Computed values

We ran PBE on Li₂TaNbO₆ (R3) and found that its unit cell volume (hexagonal axes) is 325.5 Å³ and its number of formula units Z is 3. When Zr₅W₄ (I4/mmm) is calculated with PBEsol, the unit cell volume is 340.0 Å³ and the number of atoms in the cell is 18. When BaZrPt (P4/nmm) is calculated with BLYP, the unit cell volume (6 atoms) is 181.8 Å³. We ran r2SCAN on La₂WO₆ (P2₁2₁2₁) and found that its unit cell volume (72 atoms) is 1074 Å³. We ran PBE+D3(BJ) on MgSn₅O₆ (P4mm) and found that its unit cell volume (12 atoms) is 208.0 Å³ and its volume per atom is 17.33 Å³. We ran r2SCAN+D3(BJ) on C₆H₁₄Fe₂N₄O₄S₂ (P-1) and found that its unit cell volume is 338.7 Å³, its number of formula units Z is 1 and its volume per atom is 10.58 Å³. We ran SevenNet-l3i5 (machine-learned potential) on VNi₃N (Pm-3m) and found that its unit cell volume (5 atoms) is 51.80 Å³ and its volume per atom is 10.36 Å³. When ScWMo2 (P4/nmm) is calculated with r2SCAN, the unit cell volume is 140.5 Å³ and the number of formula units Z is 2. We ran r2SCAN+rVV10 on Nd₂O₂(O₂) (C2/m) and found that its unit cell volume (Z = 2) is 173.4 Å³. We ran r2SCAN on PdHfTi₂S₆ (R-3) and found that its unit cell volume (hexagonal axes) is 571.2 Å³ and its number of formula units Z is 3. When Mn6SiC2F6 (P-31m) is calculated with rev-vdW-DF2 (remark: doubtful), the unit cell volume is 170.8 Å³ and the number of formula units Z is 1. When Mg₄Ag₃Ga (P4/mmm) is calculated with r2SCAN+SOC, the unit cell volume is 145.2 Å³ and the number of formula units Z is 1. We ran PBE+D3(BJ) on SbBr₃ (C2/m) and found that its unit cell volume is 541.2 Å³, its number of atoms in the cell is 16 and its volume per atom is 33.82 Å³. When Cs₄Mo₃O₁₀(OH)₂ (P-1) is calculated with r2SCAN, the unit cell volume is 842.5 Å³ and the number of atoms in the cell is 42. When SrCaPb₂Se₄ (Imma) is calculated with PBEsol, the unit cell volume (32 atoms) is 904.7 Å³. We ran PBE on Zn₃Cd₃STe₅ (Pmmm) and found that its unit cell volume (12 atoms) is 303.1 Å³. We ran GAM on Mo₂C (P-31m) and found that its unit cell volume is 109.9 Å³ and its number of atoms in the cell is 9. When MgRuIrO6 (P-31c) is calculated with r2SCAN, the unit cell volume is 182.5 Å³ and the number of formula units Z is 2. When NiRu (P4/mmm) is calculated with r2SCAN, the unit cell volume is 24.08 Å³ and the number of atoms in the cell is 2. When NaCl-type SrS is calculated with PBEsol, the unit cell volume is 214.0 Å³ and the number of atoms in the cell is 8. We ran PBEsol on Rh3PtAl4 (Pmmm) and found that its unit cell volume is 107.6 Å³, its number of formula units Z is 1 and its volume per atom is 13.45 Å³. We ran r2SCAN+rVV10 on KNaSeS₂ (Cmc2₁) and found that its unit cell volume (Z = 4) is 489.0 Å³ and its volume per atom is 24.45 Å³. We ran PBEsol on β-Cr₂N and found that its unit cell volume (Z = 3) is 84.06 Å³. We ran r2SCAN on La₅Pd₅Cu₂ (C2/m) and found that its unit cell volume is 564.2 Å³ and its number of atoms in the cell is 24.